Computed values

tantalum aluminum germanide TaAlGe (Fdd2, #43)
functional: r²SCAN
modulus of rigidity: 101 GPa
Young modulus: 251 GPa
Poisson's ratio ν: 0.24
crystallographic density D_x: 9.68 g/cm³
bulk modulus B: 157 GPa
universal anisotropy factor A_U: 0.58

lithium lanthanum silver phosphide LiLaAg₂P₂ (P3̄m1, #164)
functional: HSE06
computed minimum direct energy gap: 1.385 eV